First-principles data

| compound | space group | system | method | remark | change of the net moment by a vacancy [μB] |
|---|---|---|---|---|---|
| Sc4MgPt5 | P4/mmm | neutral scandium vacancy | r²SCAN | - | 0.00 |
| Y5Hf3N8 | R-3m | neutral nitrogen vacancy | r²SCAN | - | 0.00 |
| ZnHfZrN3 | R3m | neutral zinc vacancy | r²SCAN | - | 0.00 |
| Cs2Hg3Se4 | Ibam | neutral selenium vacancy | r²SCAN+rVV10 | - | 0.00 |
| Y3Co2B2N3 | I4/mmm | neutral N vacancy | r²SCAN | - | 0.00 |
| Pr2ScGaO6 | P2_1/c | neutral oxygen vacancy | r²SCAN | 4f moments left out | 0.00 |
| LiAgHgGeSe4 | I-4 | neutral germanium vacancy | r²SCAN+rVV10 | - | 0.00 |
| Cu3ZnGa2Si5AsP12 | P1 | neutral Cu vacancy | r²SCAN | - | 0.00 |